Computed values

Ca3In8Zn3 in Immm by DFT-r2SCAN → C_abs/V of a small sphere in water (400–700 nm) 11 μm²/μm³, C_abs/V of a small sphere in water (700–1350 nm) 3.3 μm²/μm³
PtRuY2 in P4/mmm by DFT-r2SCAN → C_abs/V of a small sphere in water (400–700 nm) 21 μm²/μm³, C_abs/V of a small sphere in water (700–1350 nm) 6.6 μm²/μm³
Ir3Ta2Ti in Cmmm by DFT-r2SCAN → C_abs/V of a small sphere in water (400–700 nm) 7.8 μm²/μm³, C_abs/V of a small sphere in water (700–1350 nm) 7.1 μm²/μm³
LaMnAgSi2 in I-4m2 by DFT-r2SCAN → C_abs/V of a small sphere in water (400–700 nm) 13 μm²/μm³, C_abs/V of a small sphere in water (700–1350 nm) 5.7 μm²/μm³
Sc2TaRu3 in Cmmm by DFT-r2SCAN → C_abs/V of a small sphere in water (400–700 nm) 9.8 μm²/μm³, C_abs/V of a small sphere in water (700–1350 nm) 5.6 μm²/μm³
HfTa2 in P6_3/mmc by DFT-r2SCAN → C_abs/V of a small sphere in water (400–700 nm) 10 μm²/μm³, C_abs/V of a small sphere in water (700–1350 nm) 4.6 μm²/μm³
S6Sc5Y in C2/m by DFT-r2SCAN → C_abs/V of a small sphere in water (400–700 nm) 58 μm²/μm³, C_abs/V of a small sphere in water (700–1350 nm) 3.3 μm²/μm³
Au2Cu3Ni in Cmmm by DFT-r2SCAN → C_abs/V of a small sphere in water (400–700 nm) 21 μm²/μm³, C_abs/V of a small sphere in water (700–1350 nm) 3.6 μm²/μm³
Mg6RhZn in I4/mmm by DFT-r2SCAN → C_abs/V of a small sphere in water (400–700 nm) 12 μm²/μm³, C_abs/V of a small sphere in water (700–1350 nm) 3.7 μm²/μm³
Ir2Rh3 in P2_1/m by DFT-r2SCAN → C_abs/V of a small sphere in water (400–700 nm) 6.3 μm²/μm³, C_abs/V of a small sphere in water (700–1350 nm) 1.6 μm²/μm³
TiCu4ZnAl2 in I41/amd by DFT-r2SCAN → C_abs/V of a small sphere in water (400–700 nm) 13 μm²/μm³, C_abs/V of a small sphere in water (700–1350 nm) 4.2 μm²/μm³
Ca2Co3Rh2B4 in Fmmm by DFT-r2SCAN → C_abs/V of a small sphere in water (400–700 nm) 18 μm²/μm³, C_abs/V of a small sphere in water (700–1350 nm) 4.6 μm²/μm³
Pd6ScZn in P4/mmm by DFT-r2SCAN → C_abs/V of a small sphere in water (400–700 nm) 12 μm²/μm³, C_abs/V of a small sphere in water (700–1350 nm) 5.9 μm²/μm³
Au4CaGa3Sr2 in P-4m2 by DFT-r2SCAN → C_abs/V of a small sphere in water (400–700 nm) 24 μm²/μm³, C_abs/V of a small sphere in water (700–1350 nm) 5.5 μm²/μm³
CNbSnTi in P-3m1 by DFT-r2SCAN → C_abs/V of a small sphere in water (400–700 nm) 14 μm²/μm³, C_abs/V of a small sphere in water (700–1350 nm) 5.9 μm²/μm³
GeNb2 in I4/mmm by DFT-r2SCAN → C_abs/V of a small sphere in water (400–700 nm) 14 μm²/μm³, C_abs/V of a small sphere in water (700–1350 nm) 4.4 μm²/μm³
CoPt2Zr5 in Pbam by DFT-r2SCAN → C_abs/V of a small sphere in water (400–700 nm) 15 μm²/μm³, C_abs/V of a small sphere in water (700–1350 nm) 4.4 μm²/μm³
U3Ni3Sn4 in I-43d by DFT-r2SCAN → C_abs/V of a small sphere in water (400–700 nm) 14 μm²/μm³, C_abs/V of a small sphere in water (700–1350 nm) 5.0 μm²/μm³
Ir4SnY5 in P4/mmm by DFT-r2SCAN → C_abs/V of a small sphere in water (400–700 nm) 21 μm²/μm³, C_abs/V of a small sphere in water (700–1350 nm) 4.6 μm²/μm³
Cu2GaPd5 in Pbam by DFT-r2SCAN → C_abs/V of a small sphere in water (400–700 nm) 19 μm²/μm³, C_abs/V of a small sphere in water (700–1350 nm) 4.3 μm²/μm³
SrAuZnSn2 in I-4m2 by DFT-r2SCAN → C_abs/V of a small sphere in water (400–700 nm) 13 μm²/μm³, C_abs/V of a small sphere in water (700–1350 nm) 7.5 μm²/μm³
Cu2PdZr in Cmcm by DFT-r2SCAN → C_abs/V of a small sphere in water (400–700 nm) 12 μm²/μm³, C_abs/V of a small sphere in water (700–1350 nm) 4.3 μm²/μm³
Au5GaZn4 in P4/mmm by DFT-r2SCAN → C_abs/V of a small sphere in water (400–700 nm) 11 μm²/μm³, C_abs/V of a small sphere in water (700–1350 nm) 2.4 μm²/μm³
Co2GePt2Si in P4mm by DFT-r2SCAN → C_abs/V of a small sphere in water (400–700 nm) 13 μm²/μm³, C_abs/V of a small sphere in water (700–1350 nm) 5.0 μm²/μm³